formula & space group & theory & remark & result \\
\hline
Cs2HgSnPo4 & C2 & r2SCAN+rVV10 & - & cell volume V (Z = 2) 697.1 Å³; volume per atom 43.57 Å³ \\
gallium monosulfide (GaS) & Cmcm & LDA & - & unit cell volume 328.4 Å³; number of formula units Z 8 \\
Ti5Ga & Cmmm & PBEsol & - & unit cell volume (Z = 2) 192.5 Å³ \\
Cd4HgSe2Te3 & R3m & PBEsol & - & volume of the unit cell (hexagonal axes, 30 atoms) 953.4 Å³; volume per atom 31.78 Å³ \\
LiGaAs2O7 & C2 & PBEsol & - & volume of the unit cell (Z = 2) 251.3 Å³ \\
BaTiSn2O6 & P4mm & r2SCAN & doubtful: the cell may not be fully relaxed & volume of the unit cell 133.5 Å³; number of atoms in the cell 10 \\
Na2FeSe2O8 & C2/c & PBE+U & - & volume of the conventional unit cell 749.3 Å³; number of formula units Z 4; volume per atom 14.41 Å³ \\
Ba3SiO & Pnma & r2SCAN & - & cell volume V 618.4 Å³; number of formula units Z 4 \\
ZrIBr & Pnma & r2SCAN+rVV10 & - & unit cell volume 352.3 Å³; number of atoms in the cell 12 \\
Cu2CdGeSe2S2 & Fmm2 & r2SCAN & - & conventional cell volume (Z = 4) 684.6 Å³ \\
monoclinic CuO & C2/c & r2SCAN+D3 & - & volume of the conventional unit cell (8 atoms) 85.04 Å³ \\
Ti3IrAgIn3 & P-6 & PET-MAD-S 1.6 (machine-learned potential) & - & unit-cell volume 147.1 Å³; number of formula units Z 1 \\